DFT results

VCoP in Pnma, no. 62 by DFT-r2SCAN → magnetic moment per formula unit 0.00 μB
Pb3MoO6 in C2/c, no. 15 by DFT-HSE06 → magnetic moment per formula unit 0.00 μB
CsRb2 in P63/mmc, no. 194 by DFT-r2SCAN → net magnetic moment per formula unit 0.00 μB
TiV2NbO8 in C2/m, no. 12 by DFT-PBEsol (remark: another spin order may be lower) → net magnetic moment 2.99 μB per formula unit
Li2Si4O9 in C2/c by DFT-r2SCAN → magnetic moment 0.00 μB/formula unit
OsSiS in Pmn21 by r²SCAN+rVV10 → net magnetic moment 0.00 μB per formula unit
ScHf2GeSi2 in Cmcm, no. 63 by DFT-r2SCAN → total spin moment 0.00 μB/formula unit
ZnAlSbTe in R3m by DFT-r2SCAN → total magnetic moment per formula unit 0.00 μB
Ca2Ge3O8 in C2/m, no. 12 by DFT-HSE06 → total magnetic moment 0.00 μB per formula unit
natisite-type Li2TiSiO5 by DFT-PBE → magnetic moment per formula unit 0.00 μB
Cr2OSe in R-3m, no. 166 by DFT-PBEsol (remark: not the ground state) → total magnetic moment 7.46 μB/formula unit
NaVP2S7 in C2, no. 5 by DFT-HSE06 (remark: another spin order may be lower) → net magnetic moment per formula unit 2.00 μB
Ca2Cu5CoO8 in P-4m2, no. 115 by r²SCAN+U → total spin moment per formula unit 0.00 μB
FeIr(BO3)2 in R-3, no. 148 by r²SCAN+U → net magnetic moment 0.00 μB/formula unit
MnPO3F·2H2O in P-1 by r²SCAN+U+rVV10 → total spin moment 0.00 μB/formula unit
GdTiO3 in Pnma by DFT-r2SCAN → total magnetic moment per formula unit 6.0 μB